DFT results

BaCa4Co2N4 (P4/ncc) / DFT (r2SCAN) / vib. entropy (50 K): 22 J/(mol K) / vib. entropy (100 K): 79 J/(mol K) / vib. entropy (200 K): 194 J/(mol K) / vib. entropy (298 K): 280 J/(mol K) / vib. entropy (600 K): 455 J/(mol K) / vib. entropy (1000 K): 592 J/(mol K)
hexagonal BMg2N3Zn (P63/mmc, #194) / DFT (r2SCAN) / vib. entropy (50 K): 4.9 J/(mol K) / vib. entropy (100 K): 23.1 J/(mol K) / vib. entropy (200 K): 70.0 J/(mol K) / vib. entropy (298 K): 112.7 J/(mol K) / vib. entropy (600 K): 210.0 J/(mol K) / vib. entropy (1000 K): 291.9 J/(mol K)